r2SCAN+D4 gives rhombohedral Ag₃BiSe₃ (R3c) a unit cell volume (hexagonal axes, Z = 6) of 1019 Å³.
PBEsol+U gives cubic strontium titanate (Pm3̄m) a conventional cell volume (5 atoms) of 59.45 Å³.
DFT (LDA) gives cubic VFeSb (F4̄3m) a conventional cell volume of 181.8 Å³, a number of atoms in the cell of 12 and a volume per atom of 15.15 Å³.
DFT-r2SCAN gives monoclinic Ba₄SrCo₂N₄ (P2₁/c) a conventional cell volume (44 atoms) of 1052 Å³ and a volume per atom of 23.90 Å³.
PET-MAD-S 1.6 (machine-learned potential) gives orthorhombic In₂AlAs₃ (Imm2) a cell volume (Z = 2) of 317.0 Å³ and a volume per atom of 26.41 Å³.
PET-OMAD-S (machine-learned potential) predicts that GaAlS2Se (Cm) has a unit cell volume of 224.2 Å³ and a number of formula units Z of 2.
DFT-PBE predicts that tetragonal Ni₂MnGa (I4/mmm) has a volume of the conventional unit cell (8 atoms) of 97.85 Å³.
DFT-r2SCAN predicts that Sc14ZrTi (Amm2) has a volume of the unit cell of 777.9 Å³, a number of formula units Z of 2 and a volume per atom of 24.31 Å³.
PET-OMat-S (machine-learned potential) gives L21 YAg₂In a conventional cell volume (16 atoms) of 342.8 Å³.
r2SCAN+rVV10 predicts that AuCu3-type ThSn₃ has a volume of the conventional unit cell (Z = 1) of 105.2 Å³ and a volume per atom of 26.30 Å³.
DFT (LDA) gives monoclinic Y₂AlSi₂ (C2/m) a cell volume (Z = 2) of 192.9 Å³.
DFT-PBEsol gives tetragonal Ba₂Sr₂SiGe (P4̄m2) a cell volume V (6 atoms) of 233.2 Å³.
r2SCAN+U predicts that monoclinic CuVF₆ (P2₁/c) has a cell volume (16 atoms) of 196.8 Å³ and a volume per atom of 12.30 Å³.
PET-OMAD-S (machine-learned potential) predicts that orthorhombic Ta₃WO₈ (Cmmm) has a unit-cell volume of 276.1 Å³, a number of atoms in the cell of 24 and a volume per atom of 11.50 Å³.
Stillinger-Weber (force field) gives trigonal Cd₄HgS₅ (P3m1) a unit cell volume of 497.9 Å³ and a number of formula units Z of 2.
DFT-r2SCAN gives orthorhombic Sc₃InS₆ (Cmc2₁) a cell volume V of 827.7 Å³, a number of atoms in the cell of 40 and a volume per atom of 20.69 Å³.
r2SCANh gives La7Cu8GaO16 (P-1) a cell volume of 1088 Å³ and a number of formula units Z of 2.
r2SCAN+rVV10 gives tetragonal TlScTe₂ (I4/mcm) a unit cell volume (Z = 4) of 534.4 Å³.
DFT-PBEsol predicts that orthorhombic CoGeTe (Pbca) has a cell volume of 413.9 Å³, a number of formula units Z of 8 and a volume per atom of 17.25 Å³.
PET-OMat-S (machine-learned potential) predicts that rhombohedral Zn₆P₃As (R3̄m) has a cell volume V (hexagonal axes, 30 atoms) of 578.7 Å³ and a volume per atom of 19.29 Å³.
MACE-MPA-0 (machine-learned potential) gives hexagonal HfTaAlC (P6̄m2) a cell volume V (Z = 2) of 123.5 Å³.
PET-OMat-S (machine-learned potential) predicts that hexagonal BaYSiH (P6̄m2) has a unit-cell volume of 100.9 Å³ and a number of formula units Z of 1.
DFT-PBEsol gives orthorhombic iron diboride (Pmmn) a unit cell volume (6 atoms) of 44.88 Å³.
PET-OMAD-S (machine-learned potential) predicts that trigonal InGaN₂ (P3m1) has a cell volume of 53.74 Å³, a number of formula units Z of 1 and a volume per atom of 13.43 Å³.